Na2Pt2Ge [C2/c]
functional: r2SCAN, from the optical spectrum
plasma energy of the free electrons: 2.84 eV

thiospinel copper cobalt sulfide, wavelength: 248, thickness: 10
functional: r2SCAN, from the optical spectrum
plasma energy of the free electrons: 2.53 eV

Mg6Zn3Ga [P6_3mc, no. 186]
functional: r2SCAN, from the optical spectrum
plasma energy of the free electrons: 4.34 eV

Ca3Ni4Sn4 [Immm, no. 71]
functional: r2SCAN, from the optical spectrum
plasma energy of the free electrons: 3.14 eV